Formula & Space group & Functional & Result \\
\hline
rhombohedral Ba₂SnI₆ & #166 & r2SCAN+rVV10 & conventional cell volume (hexagonal axes) 1288 Å³; number of formula units Z 3 \\
hexagonal CsLaO₂ & #194 & r2SCAN+rVV10 & volume of the unit cell 166.5 Å³; number of formula units Z 2 \\